Computed values

* monoclinic Ca1 O6 Pb2 Ru1 [P21/c, No. 14]: SevenNet-l3i5 (machine-learned potential) θD from the mean sound velocity 293.1 K
* orthorhombic Ga1 N1 O1 Zn1 [Pca21, No. 29], C_{N} defect: r2SCAN with HSE06 band edges zero-phonon line energy E_ZPL for capture of a hole by the defect with charge -1 1.43 eV, relaxation energy for hole capture in charge state -1 0.48 eV, mean energy of the phonons coupled to hole capture by a centre of charge -1 48 meV, HR factor S, lower limit (h⁺ capture, charge state -1) 9.9, classical activation energy for non-radiative capture of a hole by the defect with charge -1 0.47 eV, PL peak position for radiative hole capture by the -1 charge state 0.95 eV